formula & symmetry & theory & remark & K/μ & longitudinal acoustic velocity [km/s] & shear-wave speed c$_s$ [km/s] & mean sound speed [km/s] & Θ$_D$ [K] & minimum lattice thermal conductivity κ$_{min}$ [W/m·K] \\
\hline
LaPd2GeP & I4mm & r²SCAN & metallic, and in good metals electrons carry most of the heat & 2.27 & 4.88 & 2.57 & 2.88 & 324 & 0.80 \\